Calculated properties

Task: estimate the DFT (r2SCAN) result for ZrNbMn2 (P4/mmm).
Answer: density 7.01 g/cm³

Q: What does r2SCAN+rVV10 give for FrTaCl6 (No. 15)?
A: The formation energy is -1.91 eV per atom.

Q: What does r2SCAN+rVV10 give for C14H12Ag2N8S2 (Aea2)?
A: The energy above hull is 279 meV/atom, the cohesive energy is 4.82 eV/atom and the density is 2.22 g/cm³.

Task: estimate the hybrid DFT (HSE06) result for Cu3Bi (No. 164).
Answer: calculated band gap 0.00 eV

Q: What does r2SCAN+rVV10 give for Ga2GeSe (No. 122)?
A: The volume is 23.4 Å³ per atom.

Q: What does DFT (r2SCAN) give for Au2AgIn (No. 119)?
A: The nearest neighbours (Au–Ag) is 2.91 Å and the nearest neighbours (Au–In) is 2.91 Å.

Task: estimate the r2SCAN+rVV10 result for Y6CrTe2 (P-62m).
Answer: states at the Fermi level per eV per atom of its element (Y 4d) 0.74, states at the Fermi level per eV per atom of its element (Cr 3d) 0.26, states at the Fermi level per eV per atom of its element (Te 5s) 0.006 and states at the Fermi level per eV per atom of its element (Te 5p) 0.053

Task: estimate the DFT (r2SCAN) result for LuPtSi (No. 62).
Answer: elastic constant (C11) 222 GPa, elastic constant (C12) 81.2 GPa, elastic constant (C13) 94.8 GPa, elastic constant (C22) 270 GPa, elastic constant (C23) 145 GPa and elastic constant (C33) 253 GPa

Q: What does DFT (r2SCAN) give for HfTaN3 (No. 62)?
A: The calculated least direct gap is 0.22 eV and the calculated band gap with spin-orbit coupling is 0.23 eV.

Task: estimate the DFT (r2SCAN) result for Ca3ScRhO6 (No. 167) (at 300 K).
Answer: lattice thermal conductivity (a) 3.6 W/(m K), lattice thermal conductivity (b) 3.6 W/(m K) and lattice thermal conductivity (c) 7.5 W/(m K)

Task: estimate the r2SCAN shifted to the HSE06 gap result for PbGaNpO5 (No. 15).
Answer: onset of direct absorption at 1 per μm 3.12 eV, calculated onset above band gap 0.22 eV, onset of direct absorption at 10 per μm 5.28 eV, direct absorption at 589 nm 0.00 per μm and efficiency of an ideal solar cell 0.5 μm thick by direct absorption 3.3 %

Task: estimate the r2SCAN+rVV10 result for Na3LiTh2Te6 (C2/m).
Answer: volume 32.1 Å³ per atom

Task: estimate the DFT-PBEsol result for Ta2CrCu (No. 123).
Answer: elastic constant C13 173.3 GPa, elastic constant C33 269.8 GPa, elastic constant C44 32.36 GPa, Poisson's ratio (Hill average) 0.402, longitudinal speed of sound in a polycrystal 4.507 km/s and transverse speed of sound in a polycrystal 1.824 km/s

Task: estimate the DFT (r2SCAN) result for MgGe2O5 (P-1).
Answer: electron mass (at 8° from b) 0.32 m_e, electron mass (at 14° from the normal to the ab plane) 0.34 m_e and electron mass (at 28° from the normal to the bc plane) 0.38 m_e

Task: estimate the DFT-PBEsol result for Mg3ZnTe4 (I-42m) (remark: without LO-TO splitting).
Answer: highest zone-center phonon 271 cm⁻¹

Q: What does DFT (r2SCAN) give for a ZrBi/Si(100) stack?
A: The interface energy is 0.52 J/m².